First-principles data

With r2SCAN, we obtain for Ca3In4Sn [Cmcm] a shear modulus of 21.9 GPa, a tensile modulus of 55.9 GPa, a Poisson's ratio of 0.28, a density of 5.13 g/cm³, a bulk modulus B of 42.3 GPa and a universal anisotropy index A^U of 0.18.

Calculations on Hf4Si2CO [P-3m1] with r2SCAN yield a formation enthalpy of -1.11 eV atom⁻¹.

With r2SCAN, we obtain for a neutral vacant cobalt site in SrCo2Ge2 [I4/mmm] (Co-rich) an energy of formation with atoms fixed at their unrelaxed positions of 1.09 eV and a net magnetic moment change Δμ of 1.2 μ_B.

Calculations on HfSe2 [R-3m] with r2SCAN with spin–orbit coupling (remark: The undoped crystal's own electrons and holes change the coefficient by 10 μV/K or more up to 10¹⁸ per cm³ at 600 K and up to 10¹⁹ at 900 K, and the second set's often at heavier doping and lower temperature too. Those values hang on the gap, and on giving electrons and holes the same relaxation time. r2SCAN usually makes a gap too narrow. HSE06 gives these bands a gap of 0.83 eV) yield an intrinsic S at 300 K of 93 μV K⁻¹, an intrinsic S at 600 K of -13 μV K⁻¹ and an intrinsic S at 900 K of -46 μV K⁻¹.

With r2SCAN+rVV10 with HSE06 band edges, we obtain for a vacant barium site in BaYCuTe2Se [Cmcm] (at the allowed chemical potentials that minimize its formation energy) a formation energy (charge 0, Fermi level at VBM) of 1.98 eV, a formation energy (charge -1, Fermi level at VBM) of 2.01 eV and a formation energy (charge -2, Fermi level at VBM) of 2.13 eV.

Calculations on Ni14IrSn [Amm2] with r2SCAN yield a cell volume per atom of 11.4 Å³ per atom.

With r2SCAN+rVV10, we obtain for Na3Ba3Bi2As [P-62m] an electron density-of-states effective mass of 0.17 m0, an effective conduction band density of states (300 K) of 1.8e+18 cm⁻³, a ΔE to next CB of 0.26 eV, a hole effective mass mh* of 0.31 m0, a valence-band density-of-states effective mass of 0.46 m0 and an effective density of states in the valence band at 300 K of 7.9e+18 cm⁻³.

With r2SCAN+rVV10, we obtain for amorphous In38Ga33Zn29 oxide (remark: a learned potential made the glass) a 300 K min. thermal conductivity (Cahill-Pohl) of 0.95 W m⁻¹ K⁻¹, a Cahill-Pohl lower limit to the thermal conductivity at high T of 1.1 W m⁻¹ K⁻¹, a compressional wave velocity of 5.15 km s⁻¹ and a transverse sound velocity vt of 2.58 km s⁻¹.

With PBEsol, we obtain for Mg3HgO4 [Cmmm] (remark: doubtful) an average ε∞ of 4.687 and a mean long-wavelength refractive index of 2.165.

With r2SCAN, we obtain for Sr2Pd3Sb [R-3m] a compression modulus of 79 GPa.

With r2SCAN+rVV10, we obtain for amorphous Ta68Al25Zr7 oxide (remark: a learned potential made the glass; this method failed its lab check; its conductivities tend to be low) a κAF at 100 K of 0.357 W m⁻¹ K⁻¹, a κAF at 150 K of 0.489 W m⁻¹ K⁻¹, a κAF at 200 K of 0.586 W m⁻¹ K⁻¹, a κAF at 250 K of 0.658 W m⁻¹ K⁻¹, a κAF at 400 K of 0.783 W m⁻¹ K⁻¹ and a κAF at 500 K of 0.826 W m⁻¹ K⁻¹.

With r2SCAN+rVV10, we obtain for NaUS3 [P2_1/m] a number of electrons in occupied 6d states per U atom of 2.6, a number of electrons in occupied 5f states per U atom of 2.8, a normalized first moment of the occupied U 5f projected density of states about the VBM of -0.84 eV, a number of electrons in occupied 3p states per S atom of 4.5 and a normalized first moment of the occupied S 3p projected density of states about the VBM of -1.81 eV.